DFT results

MACE-MPA-0 (machine-learned potential) run on CuTa2Sb3 (space group P-4m2) finished: lowest zone-centre optic mode frequency (negative when imaginary) = 77.34 cm^-1
r2SCAN run on rhombohedral ordered CsMg0.75Cd0.25F3 (space group R-3m) finished: distance to the convex hull = 0.0 meV atom⁻¹, cohesive energy Ec = 4.29 eV atom⁻¹, crystal density = 4.72 g/cm³
r2SCAN+rVV10 with HSE06 band edges run on orthorhombic BiInS3 (space group Pnma), Bi antisite on the In site, in the growth that favours it most (remark: further charges may be stable) finished: formation energy with the Fermi level at midgap = 0.28 eV
r2SCAN run on tetragonal Y2NiAl8 (space group P4/mmm) finished: Y 4d partial density of states at the Fermi level per eV per Y atom = 0.42, Ni 3d partial density of states at the Fermi level per eV per Ni atom = 0.23, Al 3p partial density of states at the Fermi level per eV per Al atom = 0.18
r2SCAN run on orthorhombic Sc7SiS5 (space group Cmcm), neutral Si vacancy, Si-rich finished: formation energy E_f = 2.57 eV
r2SCAN run on orthorhombic Ca4Ga3Ge (space group Pmm2) finished: mean Bader basin volume V_Bader of Ca = 16.0 Å3, mean Bader basin volume V_Bader of Ga = 35.3 Å3, mean Bader basin volume V_Bader of Ge = 37.4 Å3
r2SCAN run on tetragonal BaPtGeSi2 (space group I4mm) finished: Ba 5d partial density of states at the Fermi level per eV per Ba atom = 0.19, Pt 5d partial density of states at the Fermi level per eV per Pt atom = 0.21, Ge 4s partial density of states at the Fermi level per eV per Ge atom = 0.019, Ge 4p partial density of states at the Fermi level per eV per Ge atom = 0.33, Si 3p partial density of states at the Fermi level per eV per Si atom = 0.30
HSE06+D3 run on TbH2Cl (space group R-3m) finished: crystal density = 5.84 g/cm³, formation energy ΔEcp relative to the most competing phases = -18 meV atom⁻¹
r2SCAN run on rhombohedral TlLaSe2 (space group R-3m) finished: volume = 32.4 Å3/atom
LDA run on tetragonal Cs4KCuO2Te (space group P4/mmm) (remark: doubtful: it includes the strain energy of another functional's geometry) finished: heat of formation = -1.19 eV atom⁻¹
r2SCAN run on tetragonal Ca11Si4O18S (space group I4/mmm) finished: electric field gradient Vzz at Si = 0.51 ×10²¹ V/m², electric field gradient asymmetry η at the silicon nucleus = 0.95, electric field gradient Vzz at S = 1.21 ×10²¹ V/m², electric field gradient asymmetry η at the sulfur nucleus = 0.00, magnitude of CQ(S) = 2.03 MHz, highest-frequency S NQR line = 1.02 MHz
r2SCAN run on La2Cu3Ag (space group Fmmm) finished: interband part of Im ε(ω) at a photon energy of 3 eV = 8.4, interband part of Im ε(ω) at a photon energy of 5 eV = 4.8